DFT results

compound  space group  case  method  remark  result
amorphous ZnSnO3  -  interstitial Cu  HSE  this method missed its lab check; a learned potential made the glass  standard deviation over sites of the vertical charge transition level above the VBM, charge +3 to +2 0.32 eV; standard deviation over sites of the vertical charge transition level above the VBM, charge +1 to +2 0.11 eV
tetragonal CaNiGa5  P4/mmm  -  r²SCAN  -  nickel 3d occupation number per atom 8.8; normalized first moment of the occupied Ni 3d projected density of states about EF -2.48 eV; gallium 4s occupation number per atom 1.2; normalized first moment of the occupied Ga 4s projected density of states about EF -6.27 eV; gallium 4p occupation number per atom 2.1; normalized first moment of the occupied Ga 4p projected density of states about EF -3.49 eV
triclinic LaMo6Se4S4  P1  -  r²SCAN  -  ⟨q_Bader⟩(La) 1.94 e; ⟨q_Bader⟩(Mo) 0.90 e; ⟨q_Bader⟩(Se) -0.86 e; ⟨q_Bader⟩(S) -0.98 e
rhombohedral yttrium(III) selenide  R-3c  -  MACE-MPA-0+D3(BJ) (machine-learned potential)  -  E_f -1.9 eV atom⁻¹
Ti2PtP2  P63/mmc  -  r²SCAN  -  calculated fundamental gap including spin–orbit effects 0.00 eV
SrZnO2  R-3m  -  GGA-PBEsol  without LO-TO splitting  highest optical phonon frequency at Γ 759 cm-1
Ba2Pt2Au  C2/c  -  r²SCAN  -  R(450 nm) 41 %; R(550 nm) 43 %; R(633 nm) 44 %; R(650 nm) 44 %
monoclinic CsNbSBr4  C2  -  rev-vdW-DF2  -  mass per unit volume 4.25 g/cc; E_hull (compound itself excluded from the hull) 28 meV atom⁻¹
orthorhombic Pd3Sn2Sb  Cmcm  -  r²SCAN  -  G 31.3 GPa; elastic modulus (E) 86.3 GPa; Poisson's ratio 0.38; mass per unit volume 9.28 g/cc; hydrostatic bulk modulus 118 GPa; elastic anisotropy index Aᵁ 1.8
Mg3Al2  P4132  -  r²SCAN  -  G 26.8 GPa; elastic modulus (E) 69.3 GPa; Poisson's ratio 0.29; mass per unit volume 2.14 g/cc; hydrostatic bulk modulus 55.8 GPa; elastic anisotropy index Aᵁ 0.14
Y2CoSi  P21/m  -  r²SCAN  -  ρλ along the worst axis 60.1 ×10⁻¹⁶ Ω m²
trigonal Cu2ZrAs2  P-3m1  -  HSE12  -  V/N 17 Å^3/atom
ScAg4/InAlAs2 (110)  -  -  r2SCAN with HSE06 band edges  this method failed its lab check  φBn 0.14 eV; φBp 1.22 eV
ZnCoS2  I-42d  -  r2SCAN+rVV10  -  mass per unit volume 4.21 g/cc; atomization energy per atom 3.92 eV atom⁻¹
orthorhombic Ta3V  Cmcm  -  r²SCAN  -  V spin moment magnitude (with SOC) 1.54 μ_B
Fr2HgTe2  C2/m  -  r2SCAN+rVV10  -  electron density-of-states effective mass 0.32 m₀; Nc at 300 K 4.5e+18 per cm³; ΔE to next CB 1.31 eV; effective mass of holes 1.3 m₀; density of states effective mass of holes 2.0 m₀; valence band effective density of states Nv at 300 K 7e+19 per cm³